Pm-3m ScPt3(100) on P63/mmc LiO(10-10), fit 3 by r²SCAN+rVV10 with HSE06 band edges (remark: this method failed a lab check: a barrier's change between two metals on one substrate) -> n-type barrier height 1.36 eV, p-type barrier height 3.00 eV
SrZnO2 [P4/mmm] by PBEsol -> lowest zone-center optical phonon frequency (negative if imaginary) -244.2 cm⁻¹
Cu3SrSi [Imma] by r2SCAN -> hyperbolic bandwidth 0.00 eV, average interband dielectric loss factor ε″ over the 800–2500 nm band 30
BiZrY [P4/nmm] by WC (remark: doubtful: it includes the strain energy of another functional's geometry) -> E_form -0.65 eV/atom
titanium dioxide [C2/m] by HSE06 -> calculated band gap 4.46 eV; vs expt.: TiO2 (tetragonal): band gap 3.05 eV
K2H7P3O9 [P-1], (101) slab, HO (out of HO3) termination above half a plane of H, PO, H, 2 O, half a plane of H, 2 O (out of HO3) and K by r2SCAN -> specific surface energy 0.22 J m-2
LuCmV2O8 [I-4m2] by r2SCAN -> in-plane (ab) electron effective mass 1.3 m₀, electron effective mass along the c axis 0.95 m₀
Y2Ge3N6 [Fdd2] by r2SCAN -> ρ_calc 5.24 g/cm3, E_coh per atom 5.21 eV/atom
TaMgSb [P4/nmm] by PBEsol -> ρλ along the c-axis 32.99 10⁻¹⁶ Ω m²
NiRhPtGe [Fmmm] by r2SCAN -> Ni 3d contribution to N(EF) in states per eV per Ni atom 0.75, Rh 4d contribution to N(EF) in states per eV per Rh atom 0.64, Pt 5d contribution to N(EF) in states per eV per Pt atom 0.29, Ge 4s contribution to N(EF) in states per eV per Ge atom 0.048, Ge 4p contribution to N(EF) in states per eV per Ge atom 0.072
NiZnBi [P21/m] by r2SCAN -> perceptual lightness L* 81, a* coordinate in CIELAB color space 2, b* 7, CIE 1976 a,b chroma 7
PdNi2Co15 [P-31m], (0001) slab by r2SCAN -> specific surface energy 2.45 J m-2
PtBaSi3 [I4mm], (100) slab by r2SCAN -> work function 3.55 eV
VCrFeGa [F-43m], In substituting for Ga, 1 in 8 by PBEsol+DMFT -> largest paramagnetic-state d-shell local moment at long times 1.721 μ_B, max. instantaneous d moment 2.558 μ_B
dysprosium oxide [Ia-3], substitutional B impurity at the O site by HSE06 (remark: further charges may be stable) -> PL band width W(300 K) for hole capture by the +2 state 0.61 eV
ZnPt5Ni2Y2 [P4/mbm] by r2SCAN -> Zn 3d orbital occupancy per atom 10, zinc 3d band centre (filled states only, Fermi level at zero) -7.14 eV
C12H12Br2CdN2 [C2/c] by r²SCAN+rVV10 -> electron effective mass along the c axis 3.7 m₀, effective electron mass along a* 26 m₀
tin(II) hydrogen phosphate [P21/c], (011) slab by r²SCAN+rVV10 -> surface IP 6.41 eV
ZnMg23Sr6 [Fm-3m] by r2SCAN -> total magnetic moment per atom 0.00 Bohr magnetons per atom
AgNCO [R-3], substitutional S impurity at the O site, 1 in 6 by SevenNet-l3i5 (machine-learned potential) -> substitution energy E_sub 0.87 eV
NiGd2O4 [I4/mmm] by r²SCAN+U -> ρ_calc 8.44 g/cm3
Sn3AlTi2 [Amm2] by r2SCAN -> Im ε_inter at ħω = 3 eV 21, Im ε_inter at ħω = 5 eV 15
orthorhombic copper germanium selenide [Imm2], neutral Se vacancy, site 2b at 0 0.5 0.26, Se-rich by r2SCAN -> unrelaxed E_form 2.59 eV, change in net magnetic moment 0.0 μ_B
In4SrGe2 [Cmmm] by r2SCAN -> hyperbolic bandwidth 0.00 eV, average interband dielectric loss factor ε″ over the 800–2500 nm band 58
FeMnS2 [P-4m2], at 600 K by r²SCAN+rVV10 -> median MFP of heat-carrying phonons 20 nm, v_median of heat-carrying phonons 2.8 km/s, median phonon scattering time for heat-carrying modes 7.8 ps
Co2Fe5 [I4/mmm] by r²SCAN + spin-orbit coupling -> orbital moment per Co atom (M ∥ c) 0.066 μ_B, Co orbital moment for magnetization along the a axis 0.067 μ_B
Ni2MgTeO6 [P21/c], at 300 K by r²SCAN+U -> lattice contribution to the thermal conductivity along a within one grain of size 100 nm 2.2 W/(m K), b-axis κph within one 100 nm crystallite 1.9 W/(m K), phonon thermal conductivity in the c direction inside one 100 nm grain 1.8 W/(m K)
Rb3CdB5O10 [P21/c] by r2SCAN -> elastic tensor component C46 1.9 GPa
Zr3TeSe5 [P31m] by r²SCAN+D3(BJ) -> lowest zone-center optical phonon frequency (negative if imaginary) 65.39 cm⁻¹
sodium indate [P63/mmc], on the lattice of NaYO2 by PBEsol (remark: without LO-TO splitting) -> highest phonon wavenumber at q = 0 (without LO–TO splitting) 452 cm⁻¹
Sr3Sc2Bi4 [C2/m] by r²SCAN shifted to the HSE06 gap + spin-orbit coupling -> calculated absorption onset energy minus bandgap 0.34 eV, optical absorption edge at 10 μm⁻¹ (direct transitions only) 1.17 eV, optical absorption coefficient for vertical transitions at a wavelength of 589 nm 32 per μm, photovoltaic efficiency limit of a 0.5 μm film from direct optical transitions 13.7 %
BaSrNiRh [R3m] by r²SCAN+rVV10 -> N(EF) 0.59 per eV per atom